Compound; Symmetry; Functional; Y-site Vzz [×10²¹ V/m²]; Asymmetry parameter η of the Y EFG tensor; Sb-site Vzz [×10²¹ V/m²]; Asymmetry parameter η of the Sb EFG tensor; Magnitude of CQ(Sb) [MHz]; Highest-frequency Sb NQR line [MHz]
Ba₃YSb₂O₉; P3̄m1; r2SCAN meta-GGA; -1.29; 0.00; -5.56; 0.00; 73.0; 21.9